Calculated properties

crystal  space group  system  functional  result
Mg₂CuAg  Fm3̄m  -  r2SCAN meta-GGA  hull distance 43 meV/atom; cohesive energy 2.66 eV/atom; DOS at the Fermi level 0.27 per eV per atom; Sommerfeld constant without mass enhancement 2.60 mJ/(mol K²); mass density 5.48 g/cm³
HfTiMoAu  P4mm  -  PBEsol+DMFT  linear specific heat coefficient γ 8.184 mJ/(mol K²)
Sc₃CO₂  Immm  -  r2SCAN meta-GGA  hull distance 0.0 meV/atom; cohesive energy 6.79 eV/atom; DOS at the Fermi level 0.22 per eV per atom; Sommerfeld constant without mass enhancement 3.12 mJ/(mol K²); mass density 4.28 g/cm³
ScNiSn  Pnma  -  r2SCAN+DMFT at 600 K with a fixed double counting  proportion of states on the magnetic ions at the poorer edge of the DMFT band gap, defined as 0 if the gap is absent or set by a broad band 0.00 %; electronic heat capacity coefficient by DMFT 3.48 mJ/(mol K²)
Ti4Ni2P3  Amm2  (010) surface, 10.7 Å film  PBEsol+DMFT  linear specific heat coefficient γ 18.351 mJ/(mol K²)
Ti₂Co₂Ag  Immm  -  PBEsol+DMFT  linear specific heat coefficient γ 22.340 mJ/(mol K²)
Ti4Cr3Mn5  Amm2  -  r2SCAN meta-GGA  hull distance 37 meV/atom; cohesive energy 3.84 eV/atom; DOS at the Fermi level 0.63 per eV per atom; Sommerfeld constant without mass enhancement 17.8 mJ/(mol K²); mass density 6.20 g/cm³
C15 TiCr₂  -  -  r2SCAN meta-GGA  constant-volume heat capacity at 50 K 6.0 J/(mol K); constant-volume heat capacity at 100 K 29.7 J/(mol K); constant-volume heat capacity at 200 K 57.3 J/(mol K); constant-volume heat capacity at 298 K 66.0 J/(mol K); constant-volume heat capacity at 600 K 72.6 J/(mol K); constant-volume heat capacity at 1000 K 74.1 J/(mol K)
MnCu₅Al₂  P4/mmm  -  r2SCAN meta-GGA  hull distance 24 meV/atom; cohesive energy 3.93 eV/atom; DOS at the Fermi level 0.26 per eV per atom; Sommerfeld constant without mass enhancement 4.88 mJ/(mol K²); mass density 7.07 g/cm³
Sc₃Ni₂Zn  P4/mmm  -  r2SCAN meta-GGA  hull distance 0.0 meV/atom; cohesive energy 4.26 eV/atom; DOS at the Fermi level 0.61 per eV per atom; Sommerfeld constant without mass enhancement 8.58 mJ/(mol K²); mass density 5.32 g/cm³
MgPSeS2  C2/m  -  r2SCAN+rVV10  vibrational entropy S_vib at T = 50 K 11.5 J/(mol K); vibrational entropy S_vib at T = 100 K 39.0 J/(mol K); vibrational entropy S_vib at T = 200 K 91.5 J/(mol K); vibrational entropy S_vib at T = 298 K 132.0 J/(mol K); vibrational entropy S_vib at T = 600 K 212.0 J/(mol K); vibrational entropy S_vib at T = 1000 K 274.0 J/(mol K)
Nb₆C₃N  R3  -  PBEsol+DMFT  linear specific heat coefficient γ 15.63 mJ/(mol K²)
La₅Nb₂O₁₂  C2/m  -  r2SCAN meta-GGA  constant-volume heat capacity at 50 K 68 J/(mol K); constant-volume heat capacity at 100 K 179 J/(mol K); constant-volume heat capacity at 200 K 325 J/(mol K); constant-volume heat capacity at 298 K 390 J/(mol K); constant-volume heat capacity at 600 K 450 J/(mol K); constant-volume heat capacity at 1000 K 466 J/(mol K)
CoRh6Pt5  Immm  -  r2SCAN meta-GGA  hull distance 21 meV/atom; cohesive energy 5.52 eV/atom; DOS at the Fermi level 1.19 per eV per atom; Sommerfeld constant without mass enhancement 33.7 mJ/(mol K²); mass density 16.04 g/cm³; DFT+SOC formation energy -0.043 eV/atom
Sr₃ZnPtO₆  R3̄c  -  r2SCAN meta-GGA  vibrational entropy S_vib at T = 50 K 19 J/(mol K); vibrational entropy S_vib at T = 100 K 75 J/(mol K); vibrational entropy S_vib at T = 200 K 183 J/(mol K); vibrational entropy S_vib at T = 298 K 267 J/(mol K); vibrational entropy S_vib at T = 600 K 440 J/(mol K); vibrational entropy S_vib at T = 1000 K 575 J/(mol K)
PtPd₂Mg  P4/mmm  -  PBEsol+DMFT  linear specific heat coefficient γ 7.352 mJ/(mol K²)